crystal; space group; theory; result
monoclinic C14H12BBrN2O2; C2/m, #12; r²SCAN+rVV10 shifted to the HSE06 gap; "refractive index at 589 nm for light polarized at 30° to a 1.52; principal refractive index at 589 nm (axis inclined 22° to c) 2.02; refractive index nb at 589 nm 2.04"
monoclinic C6H4CuN4O2; P21/c, #14; r²SCAN+rVV10; "convex hull distance ΔE_hull 313 meV atom⁻¹; E_coh per atom 5.07 eV/atom; ρ_calc 2.15 g/cc"